PBEsol+DMFT predicts that Co2 Ge1 Pt1 Si2 (space group Amm2) has a Sommerfeld coefficient of 10.944 mJ/(mol K²).
PBEsol+DMFT predicts that Co3CuNi2 intermetallic (space group P3m1) has a Sommerfeld coefficient of 87.78 mJ/(mol K²).
r2SCAN predicts that PdPt8In2 intermetallic (space group Immm) has an E above hull of 59 meV atom⁻¹, a cohesive energy of 5.21 eV/atom, a D(EF) of 0.83 per eV per atom, an unenhanced Sommerfeld coefficient γ of 21.4 mJ/(mol K²), a crystal density of 17.11 g cm⁻³ and a DFT+SOC formation energy of -0.250 eV/atom.
PBEsol+DMFT predicts that NbCuSe2 (niobium copper selenide) (space group P63mc) has a Sommerfeld coefficient of 0.312 mJ/(mol K²).
r²SCAN+rVV10 gives Hf2PSe2 (space group R-3m) an E above hull of 14 meV atom⁻¹, a cohesive energy of 5.96 eV/atom, a D(EF) of 0.25 per eV per atom, an unenhanced Sommerfeld coefficient γ of 2.95 mJ/(mol K²), a crystal density of 8.28 g cm⁻³ and a DFT+SOC formation energy of -1.492 eV/atom.
r²SCAN+rVV10 predicts that Ag1 Cr1 P2 S6 (space group P2/c) has a heat capacity at constant volume (50 K) of 53 J/(mol K), a heat capacity at constant volume (100 K) of 114 J/(mol K), a heat capacity at constant volume (200 K) of 183 J/(mol K), a heat capacity at constant volume (298 K) of 212 J/(mol K), a heat capacity at constant volume (600 K) of 238 J/(mol K) and a heat capacity at constant volume (1000 K) of 245 J/(mol K).
PET-OMAD-S (machine-learned potential) gives Hf2TaAlC4 (hafnium tantalum aluminum carbide) (space group Pmmm) a min. optical phonon freq. at Γ (imag. as negative) of 94.11 cm-1, an average linear CTE at 300 K of 7.253 ×10⁻⁶ K⁻¹, an average Grüneisen parameter at 300 K of 1.912, a Cp(300 K) of 151.84 J/(mol K) and an entropy at 298.15 K of 156.72 J/(mol K).
r2SCAN predicts that Y3MgIn2 intermetallic (space group P4/mmm) has an E above hull of 51 meV atom⁻¹, a cohesive energy of 3.61 eV/atom, a D(EF) of 0.55 per eV per atom, an unenhanced Sommerfeld coefficient γ of 7.86 mJ/(mol K²) and a crystal density of 5.40 g cm⁻³.
PBEsol+DMFT gives Co4 Ge1 Ir2 Pt1 Si4 (space group I4mm) a Sommerfeld coefficient of 36.80 mJ/(mol K²).
r2SCAN gives Mn2 O2 Se1 (space group I4/mmm) an E above hull of 116 meV atom⁻¹, a cohesive energy of 4.48 eV/atom, a D(EF) of 0.23 per eV per atom, an unenhanced Sommerfeld coefficient γ of 2.70 mJ/(mol K²) and a crystal density of 5.44 g cm⁻³.
r2SCAN predicts that La2Pd3Cu2 intermetallic (space group Cmcm) has an E above hull of 58 meV atom⁻¹, a cohesive energy of 4.57 eV/atom, a D(EF) of 0.41 per eV per atom, an unenhanced Sommerfeld coefficient γ of 6.79 mJ/(mol K²) and a crystal density of 8.48 g cm⁻³.
r2SCAN gives Zr3O (zirconium oxide) (space group P6322) a vibrational contribution to the entropy at 50 K of 7.6 J/(mol K), a vibrational contribution to the entropy at 100 K of 31.6 J/(mol K), a vibrational contribution to the entropy at 200 K of 77.2 J/(mol K), a vibrational contribution to the entropy at 298 K of 110.8 J/(mol K), a vibrational contribution to the entropy at 600 K of 176.4 J/(mol K) and a vibrational contribution to the entropy at 1000 K of 226.4 J/(mol K).
r2SCAN gives CaLaAu4Zn2 intermetallic (space group P4/mmm) an E above hull of 141 meV atom⁻¹, a cohesive energy of 3.38 eV/atom, a D(EF) of 0.46 per eV per atom, an unenhanced Sommerfeld coefficient γ of 8.80 mJ/(mol K²), a crystal density of 10.9 g cm⁻³ and a DFT+SOC formation energy of -0.543 eV/atom.
r2SCAN predicts that ZrPtZn11 intermetallic (space group C2/m) has an E above hull of 23 meV atom⁻¹, a cohesive energy of 2.37 eV/atom, a D(EF) of 0.28 per eV per atom, an unenhanced Sommerfeld coefficient γ of 8.5 mJ/(mol K²), a crystal density of 8.70 g cm⁻³ and a DFT+SOC formation energy of -0.249 eV/atom.
PBEsol+DMFT predicts that the (110) surface of Ni2AuCu (space group P4mm) (5.7 Å film) has a Sommerfeld coefficient of 58.12 mJ/(mol K²).
r²SCAN+rVV10 predicts that elpasolite Cs2LiYCl6 (space group Fm-3m) has a vibrational contribution to the entropy at 50 K of 69 J/(mol K), a vibrational contribution to the entropy at 100 K of 170 J/(mol K), a vibrational contribution to the entropy at 200 K of 313 J/(mol K), a vibrational contribution to the entropy at 298 K of 406 J/(mol K), a vibrational contribution to the entropy at 600 K of 576 J/(mol K) and a vibrational contribution to the entropy at 1000 K of 702 J/(mol K).
PET-OMAD-S (machine-learned potential) predicts that zircon-type CaCrO4 has an entropy at 298.15 K of 122.16 J/(mol K). In the lab, it shows a standard entropy of 134 J/(mol K) (tetragonal).
r²SCAN+rVV10 predicts that FeNb4V3Se20 (iron niobium vanadium selenide) (space group Pm) has an E above hull of 5 meV atom⁻¹, a cohesive energy of 4.37 eV/atom, a D(EF) of 0.32 per eV per atom, an unenhanced Sommerfeld coefficient γ of 20.7 mJ/(mol K²) and a crystal density of 5.91 g cm⁻³.
r²SCAN+rVV10 gives a-B0.8N0.2 (2.949 g/cm3) (remark: a learned potential made the glass; the glass is under strong stress) a lattice vibrational entropy at 300 K of 0.700 k_B per atom and a zero-point energy of 137 meV atom⁻¹.
r2SCAN gives ScCoNi intermetallic (space group Imma) an E above hull of 35 meV atom⁻¹, a cohesive energy of 4.82 eV/atom, a D(EF) of 0.72 per eV per atom, an unenhanced Sommerfeld coefficient γ of 5.13 mJ/(mol K²) and a crystal density of 6.66 g cm⁻³.
PBEsol+DMFT predicts that Ca1 O1 Ru2 S5 (space group Cm) has a Sommerfeld coefficient of 6.957 mJ/(mol K²).
r2SCAN gives Y3Os (space group Pnma) an E above hull of 0.0 meV atom⁻¹, a cohesive energy of 5.36 eV/atom, a D(EF) of 0.70 per eV per atom, an unenhanced Sommerfeld coefficient γ of 6.56 mJ/(mol K²), a crystal density of 7.06 g cm⁻³ and a DFT+SOC formation energy of -0.225 eV/atom.
r2SCAN predicts that Sc3ZrCo8 intermetallic (space group R3m) has an E above hull of 7 meV atom⁻¹, a cohesive energy of 4.89 eV/atom, a D(EF) of 0.96 per eV per atom, an unenhanced Sommerfeld coefficient γ of 27.1 mJ/(mol K²) and a crystal density of 7.05 g cm⁻³.
r2SCAN gives HfNbCr intermetallic (space group Imma) an E above hull of 77 meV atom⁻¹, a cohesive energy of 5.35 eV/atom, a D(EF) of 0.84 per eV per atom, an unenhanced Sommerfeld coefficient γ of 5.94 mJ/(mol K²), a crystal density of 9.98 g cm⁻³ and a DFT+SOC formation energy of 0.074 eV/atom.
harmonic phonons (r²SCAN+U+rVV10, with PBEsol+U's Born charges) predicts that Cu1 N2 O6 (space group P21/c) has a ratio of upper to lower edge of the lowest phonon band gap (r2SCAN+U, 1 if no gap) of 1.05, a zero-point energy (r2SCAN+U) of 102.3 meV atom⁻¹, a vibrational contribution to the entropy at T = 298 K from r2SCAN with a Hubbard U correction of 185.4 J/(mol K) and a harmonic isochoric heat capacity at 298 K from r2SCAN with a Hubbard U correction of 139.5 J/(mol K).
r²SCAN, harmonic, at constant volume predicts that Cl4 H2 S1 Zn4 (space group Cmc21) has a Cv (r2SCAN, harmonic, T = 298 K) of 222 J/(mol K).
PBEsol+DMFT gives YNbGe (yttrium niobium germanide) (space group P4/nmm) a Sommerfeld coefficient of 12.363 mJ/(mol K²).
r²SCAN+rVV10 predicts that a-Ge29Se16Si13Te42 (remark: a learned potential made the glass) has a lattice vibrational entropy at 300 K of 5.04 k_B per atom and a zero-point energy of 27.2 meV atom⁻¹.
PBEsol+DMFT gives Nb3As (niobium arsenide) (space group Pm-3n) a Sommerfeld coefficient of 4.076 mJ/(mol K²).
r2SCAN gives Ba3 N2 O12 Si6 (space group P-3) an equilibrium volume at 300 K of 13.99 Å³ per atom, a ρ(300 K) of 4.13 g cm⁻³, a bulk modulus without zero-point or thermal effects of 76 GPa, a modulus of hydrostatic compression at a temperature of 0 K of 73 GPa, a modulus of hydrostatic compression at a temperature of 300 K of 72 GPa and an isobaric heat capacity at 300 K of 380 J/(mol K).
r2SCAN gives YSc5Au6 intermetallic (space group Immm) an E above hull of 19 meV atom⁻¹, a cohesive energy of 4.59 eV/atom, a D(EF) of 0.63 per eV per atom, an unenhanced Sommerfeld coefficient γ of 18.0 mJ/(mol K²), a crystal density of 10.36 g cm⁻³ and a DFT+SOC formation energy of -0.890 eV/atom.
PBEsol+DMFT gives the (10-10) surface plane of CoGa2Al6 intermetallic (space group P-62m) (5.9-Å-thick slab) a Sommerfeld coefficient of 12.456 mJ/(mol K²).